Calculated properties

HfZrBiSb (P-6m2); r2SCAN+rVV10; calculated bandgap energy 0.00 eV